compound & symmetry & system & theory & result \\
\hline
monoclinic CdCsKO$_2$ & C2/m & - & MACE-MPA-0 (machine-learned potential) & lowest q = 0 optical phonon frequency ν$_{opt}$ (minus sign if imaginary) 34.34 cm⁻¹ \\
AuS2I & C2221 & - & PET-OMat-S+D3(BJ) (machine-learned potential) & lowest q = 0 optical phonon frequency ν$_{opt}$ (minus sign if imaginary) 37.72 cm⁻¹ \\
orthorhombic CsLi$_2$P & Pmmn & - & PET-OMat-S (machine-learned potential) & lowest q = 0 optical phonon frequency ν$_{opt}$ (minus sign if imaginary) 38.23 cm⁻¹ \\
monoclinic Al$_2$Cs$_2$P$_2$S & C2/m & +1% (001) biaxial strain & DFT (r2SCAN) & lowest q = 0 optical phonon frequency ν$_{opt}$ (minus sign if imaginary) 51.20 cm⁻¹ \\
monoclinic CaMoO$_6$Sr$_2$ & C2/m & - & HISS & lowest q = 0 optical phonon frequency ν$_{opt}$ (minus sign if imaginary) 70.06 cm⁻¹ \\
Fe3Ge & Fm-3m & -2.4% uniaxial strain along [111] & MACE-MPA-0 (machine-learned potential) & lowest q = 0 optical phonon frequency ν$_{opt}$ (minus sign if imaginary) 194.3 cm⁻¹ \\
Cd4SnTe5 & R3m & on the lattice of Cd4ZnTe5 & DFT (r2SCAN) & lowest q = 0 optical phonon frequency ν$_{opt}$ (minus sign if imaginary) -28.06 cm⁻¹ \\
tetragonal AlGa$_2$P$_3$ & I$\bar{4}$m2 & - & DFT (r2SCAN) & lowest q = 0 optical phonon frequency ν$_{opt}$ (minus sign if imaginary) 101.7 cm⁻¹; average lattice thermal conductivity at 300 K 49.68 W/(m·K); κ$_L$ perpendicular to c at 300 K 53.52 W/(m·K); average lattice thermal conductivity of the isotopically pure crystal at 300 K 51.36 W/(m·K) \\
orthorhombic Au$_2$KRbSSe & Amm2 & +1% (001) biaxial strain & DFT (r2SCAN) & lowest q = 0 optical phonon frequency ν$_{opt}$ (minus sign if imaginary) 24.82 cm⁻¹; orientationally averaged electronic relative permittivity ε$_r$,∞ 4.298; long-wavelength index of refraction (isotropic average) 2.073 \\
triclinic NO$_2$ & P$\bar{1}$ & under 4 GPa pressure & rVV10 & lowest q = 0 optical phonon frequency ν$_{opt}$ (minus sign if imaginary) 109.0 cm⁻¹ \\
tetragonal AgAuZr & I4mm & with the lattice vectors of TiAgAu & hybrid DFT (HSE06) & lowest q = 0 optical phonon frequency ν$_{opt}$ (minus sign if imaginary) 141.9 cm⁻¹ \\
cubic AlCoZnZr & F$\bar{4}$3m & - & DFT-PBEsol & lowest q = 0 optical phonon frequency ν$_{opt}$ (minus sign if imaginary) 129.5 cm⁻¹ \\
rhombohedral Al$_5$NP$_4$ & R3m & - & DFT (r2SCAN) & lowest q = 0 optical phonon frequency ν$_{opt}$ (minus sign if imaginary) 77.48 cm⁻¹ \\
monoclinic CdCsLiO$_2$ & C2/m & - & MACE-MPA-0 (machine-learned potential) & lowest q = 0 optical phonon frequency ν$_{opt}$ (minus sign if imaginary) 38.72 cm⁻¹ \\
trigonal AgSSeY & P3m1 & -0.5% (0001) biaxial strain & DFT (r2SCAN) & lowest q = 0 optical phonon frequency ν$_{opt}$ (minus sign if imaginary) 11.95 cm⁻¹; orientationally averaged electronic relative permittivity ε$_r$,∞ 6.638; long-wavelength index of refraction (isotropic average) 2.576; signed birefringence (n$_ε$ − n$_ω$) 0.002 \\
trigonal Ca$_2$N$_2$Sr & P$\bar{3}$m1 & - & DFT (r2SCAN) & lowest q = 0 optical phonon frequency ν$_{opt}$ (minus sign if imaginary) 87.92 cm⁻¹; average lattice thermal conductivity at 300 K 3.786 W/(m·K); κ$_L$ perpendicular to c at 300 K 3.923 W/(m·K); κ$_L$,c(300 K) 3.513 W/(m·K); average lattice thermal conductivity of the isotopically pure crystal at 300 K 3.799 W/(m·K) \\